Q: What does r²SCAN give for Ru3Se8 (space group R-3)?
A: The density of states at the Fermi level is 0.50 per eV per atom.

Q: What does r²SCAN give for LaPd2Cu3 (space group Cmmm)?
A: The density of states at the Fermi level is 0.33 per eV per atom.